Calculations on trigonal diiron nitride (space group P-3m1, trigonal) with r2SCAN yield a unit cell volume of 30.66 Å³ and a number of formula units Z of 1.
Calculations on WSn3S3Se5 (space group Pm) with r2SCAN+rVV10 yield a cell volume V of 297.0 Å³ and a number of formula units Z of 1.
Calculations on rhombohedral V2B2C (space group R-3m, rhombohedral) with r2SCAN yield a conventional cell volume (hexagonal axes) of 124.7 Å³, a number of atoms in the cell of 15 and a volume per atom of 8.310 Å³.
With r2SCAN, we obtain for rhombohedral thallium bismuth selenide (space group R-3m, rhombohedral) a cell volume V (hexagonal axes) of 361.6 Å³ and a number of formula units Z of 3.
Calculations on monoclinic Pb3GeTeSe3 (space group Cm, monoclinic) with PBE yield a volume of the unit cell (Z = 2) of 494.0 Å³.
Calculations on Sc6Sn2N (space group Fm-3m) with SevenNet-0 (machine-learned potential) yield a volume of the unit cell of 724.9 Å³ and a number of formula units Z of 4.
With r2SCAN, we obtain for orthorhombic PNSe (space group I212121, orthorhombic) a unit cell volume (Z = 4) of 236.0 Å³.
With r2SCAN+rVV10, we obtain for monoclinic Tl2Cu2ZrTe4 (space group C2/m, monoclinic) a cell volume V (18 atoms) of 492.5 Å³.
With PET-OMat-S (machine-learned potential), we obtain for rhombohedral AgSmSe2 (space group R-3m, rhombohedral) a unit-cell volume (hexagonal axes) of 302.4 Å³ and a number of atoms in the cell of 12.
Calculations on orthorhombic MoVN2 (space group Pmm2, orthorhombic) with PBEsol yield a unit cell volume of 36.63 Å³ and a number of atoms in the cell of 4.
Calculations on orthorhombic Sc2AlN3 (space group Immm, orthorhombic) with LDA yield a volume of the conventional unit cell of 120.4 Å³, a number of atoms in the cell of 12 and a volume per atom of 10.03 Å³.
Calculations on BaCu2BP (space group I4mm) with LDA yield a unit cell volume of 167.3 Å³ and a number of formula units Z of 2.
Calculations on zinc telluride with PET-OMat-S (machine-learned potential) yield a volume of the unit cell (Z = 4) of 236.3 Å³.
Calculations on cubic Ru2TiSi (space group Fm-3m, cubic) with r2SCAN0 yield a unit cell volume of 207.2 Å³ and a number of formula units Z of 4.
With r2SCAN, we obtain for cubic ScPdCu4 (space group F-43m, cubic) a unit cell volume of 321.8 Å³ and a number of formula units Z of 4.
Calculations on Na2BaAs2 (space group I4/mmm) with HSE06 yield a conventional cell volume (10 atoms) of 270.7 Å³.
Calculations on tetragonal Mn8B3C (space group P422, tetragonal) with r2SCAN yield a unit cell volume of 101.6 Å³, a number of formula units Z of 1 and a volume per atom of 8.468 Å³.
With r2SCAN+rVV10, we obtain for cubic TiCu5 (space group F-43m, cubic) a cell volume V of 296.5 Å³ and a number of atoms in the cell of 24.
With HSE06, we obtain for monoclinic aluminum triiodide (space group P21/c, monoclinic) a cell volume (16 atoms) of 836.2 Å³.
Calculations on trigonal TlGeBiI6 (space group P312, trigonal) with r2SCAN yield a unit cell volume of 400.9 Å³ and a number of atoms in the cell of 9.
Calculations on rhombohedral AlBP2 (space group R3m, rhombohedral) with PBE yield a volume of the unit cell (hexagonal axes) of 197.2 Å³ and a number of formula units Z of 3.
Calculations on Yb(O2)F2 (space group C2/m) with r2SCAN+rVV10 yield a unit cell volume (Z = 2) of 123.2 Å³.
With r2SCAN+rVV10, we obtain for monoclinic In23SnGeBi23 (space group Pm, monoclinic) a conventional cell volume (Z = 1) of 1452 Å³.
With r2SCAN, we obtain for orthorhombic CoGa2Al (space group Cmmm, orthorhombic) a unit cell volume (Z = 2) of 124.2 Å³.